First-principles data

Compound  Space group  System  Method  Remark  Result
La₂Ag₂O₂TeSe  P4mm, no. 99  -  DFT (r2SCAN)  signs depend on the cell's orientation  ionic Pockels tensor component r33^ion 0.93 pm/V; ionic Pockels tensor component r13^ion -0.17 pm/V; ionic Pockels tensor component r51^ion 0.54 pm/V
KFeCrF6  C2/c  -  hybrid DFT (HSE06)  -  largest unsigned sphere-projected magnetic moment among iron sites 3.51 μ_B; largest unsigned sphere-projected magnetic moment among chromium sites 2.43 μ_B
Ba₂NiPaS₅  Cmc2₁, no. 36  -  r2SCAN+rVV10  -  convex hull distance ΔE_hull 48 meV atom⁻¹; cohesive energy of the solid 5.39 eV/atom; ρ_calc 5.26 g/cm3; formation enthalpy with spin-orbit coupling -1.884 eV/atom
HfVW₂N₂  Amm2, no. 38  -  MACE-MPA-0 (machine-learned potential)  -  lowest zone-centre optic mode frequency (negative when imaginary) -79.40 cm⁻¹
SrCd₂F₆  P3̄1m, no. 162  -  DFT (r2SCAN)  -  formation energy per atom -3.00 eV/atom
Cs₂Pb(NO₃)₂Cl₂  I4₁/amd, no. 141  -  DFT (r2SCAN)  -  u_rms of Cl along c at 298 K 0.185 Å; 298 K rms displacement ⟨u_⊥c²⟩^(1/2) of chlorine atoms 0.178 Å; u_rms of O along c at 298 K 0.180 Å; 298 K rms displacement ⟨u_⊥c²⟩^(1/2) of oxygen atoms 0.183 Å
YIn  P4/mmm, no. 123  -  DFT (r2SCAN)  -  average yttrium spin moment with its induced spin polarisation included 0.31 μ_B
CaAg2Al5  Immm  -  DFT (r2SCAN)  -  silver 4d occupation number per atom 9.7; occupied Ag 4d band center relative to the Fermi level -6.32 eV; aluminum 3p occupation number per atom 2.4; occupied Al 3p band center relative to the Fermi level -3.61 eV
Y2NiSnO6  P4/mmm  -  revTPSS  -  net magnetization 0.18 μ_B/atom
Sc3N  R-3c  -  DFT (r2SCAN)  -  ρ_calc 3.412 g/cm3; average nearest-neighbor distance ⟨dNN⟩ 2.246 Å; a-axis length 5.658 Å; c 15.68 Å; mean distance d_avg of the 6 nearest atoms from the N site 2.246 Å
SiAsS₃  C2/m, no. 12  -  r2SCAN+rVV10  -  hole effective mass along the b axis 0.82 m_0; mh at 41° to [100] 1.4 m_0; hole effective mass at 41 degrees from the direction perpendicular to the ab plane 3.0 m_0
Ca₂WO₅  C2, no. 5  electron carriers  r2SCAN with spin–orbit coupling  -  Seebeck coefficient at 900 K and a carrier concentration of 1e+18 cm⁻³ -786 μV/K; Seebeck coefficient at 900 K and a carrier concentration of 1e+19 cm⁻³ -588 μV/K; Seebeck coefficient at 900 K and a carrier concentration of 1e+20 cm⁻³ -390 μV/K; Seebeck coefficient at 900 K and a carrier concentration of 1e+21 cm⁻³ -194 μV/K
CsPd2In9  P6/mmm  -  r2SCAN+rVV10  -  ρ_calc 7.41 g/cm3; decomposition energy (negative if stable) 26 meV atom⁻¹; cohesive energy of the solid 3.12 eV/atom; Fermi-level density of states 0.27 per eV per atom
InAlSn2  P4/mmm  -  SCAN  doubtful  Fermi-surface average of vF 11.24 10⁵ m/s
Li₂Mg₂(SO₄)₃  Pbcn, no. 60  N incorporated on the O sublattice (NO), site 8d at 0.18 0.17 0.74  r2SCAN with HSE06 band edges  -  emission linewidth at room temperature for electron capture by the 0 charge state 0.95 eV
Mg₂InSbN₄  Pmn2₁, no. 31  Si incorporated on the Sb sublattice (SiSb)  r2SCAN with HSE06 band edges  -  no. of unpaired e⁻ (charge +2) 1; no. of unpaired e⁻ (charge +1) 0.00; no. of unpaired e⁻ (charge 0) 1; no. of unpaired e⁻ (charge -1) 0.00